Calculated properties

Calculations on Cs2La6Ge5Se7 (P1, #1) with r²SCAN yield a volume of the conventional unit cell (20 atoms) of 661.0 Å³.
Calculations on Mg15Ti16OsO48 (R3, #146) with r²SCAN yield a unit cell volume (hexagonal axes) of 2448 Å³ and a number of atoms in the cell of 240.
Calculations on ScW2Si2 (P4/mbm, #127) with r²SCAN yield a volume of the unit cell (10 atoms) of 152.7 Å³.
With r2SCAN+rVV10, we obtain for SnSi11 (C2) a unit-cell volume (Z = 2) of 504.3 Å³ and a volume per atom of 21.01 Å³.